Simulation summary

Task: estimate the r2SCAN result for Zn₂Pd₂Mg (P4/mbm, #127).
Answer: field gradient Vzz (Mg) 1.17 ×10²¹ V/m², field gradient's asymmetry (Mg) 0.00, quadrupole coupling size (Mg) 5.65 MHz, highest NQR line (Mg) 1.70 MHz, field gradient Vzz (Pd) -7.36 ×10²¹ V/m² and field gradient's asymmetry (Pd) 0.19

Q: What does r²SCAN+U give for BiMg2MnO6 (R3)?
A: The rms displacement at 298 K (Bi, c) is 0.066 Å, the rms displacement at 298 K (Bi, perpendicular to c) is 0.062 Å, the rms displacement at 298 K (Mg, c) is 0.075 Å, the rms displacement at 298 K (Mg, perpendicular to c) is 0.070 Å, the rms displacement at 298 K (Mn, c) is 0.057 Å and the rms displacement at 298 K (Mn, perpendicular to c) is 0.054 Å.

Task: estimate the r2SCAN result for MoCa₂O₅ (C2, #5) (remark: signs depend on the cell's orientation).
Answer: piezoelectric strain coefficient (d34) -1.1 pC/N and piezoelectric strain coefficient (d36) -1.6 pC/N

Q: What does r²SCAN+U give for Li3FeIrO5 (P-1)?
A: The distance to the next valence band of its spin is 0.11 eV.